r2SCAN run on Co3InN [Pm-3m], (100) surface (remark: on the Co2N side of (100), next to Co) finished: dissociation barrier of adsorbed H2 (r2SCAN) = 0.43 eV, activation barrier E_a for dissociative adsorption of H2(g) calculated with the r2SCAN functional = 0.35 eV, E_FS(H2 dissociation, adjacent fragments, r²SCAN) = 0.21 eV, r2SCAN transition-state energy for H2 dissociation = 0.35 eV